Calculations on LaTiAsO [P4/nmm] with r2SCAN meta-GGA yield a number of electrons in occupied 4s states per As atom of 1.6, an arsenic 4s band centre (filled states only, Fermi level at zero) of -11.26 eV, a number of electrons in occupied 4p states per As atom of 3.9, an arsenic 4p band centre (filled states only, Fermi level at zero) of -3.18 eV, a number of electrons in occupied 2p states per O atom of 4.7 and an oxygen 2p band centre (filled states only, Fermi level at zero) of -4.34 eV.
With HSE06 hybrid DFT, we obtain for TiMnTe4 [P-3m1] (at 0.5 GPa) a calculated energy band gap of 0.00 eV.